Computed values

| Formula | Symmetry | Theory | Result |
|---|---|---|---|
| ScAgZn<sub>4</sub> intermetallic | F-43m | DFT (r2SCAN) | scandium 3d density of states at the Fermi energy per eV per scandium atom 1.62; silver 4d density of states at the Fermi energy per eV per silver atom 0.11; zinc 3d density of states at the Fermi energy per eV per zinc atom 0.013 |
| Rh6IrPd | C2/m | DFT (r2SCAN) | rhodium 4d density of states at the Fermi energy per eV per rhodium atom 1.19; iridium 5d density of states at the Fermi energy per eV per iridium atom 1.06; palladium 4d density of states at the Fermi energy per eV per palladium atom 0.84 |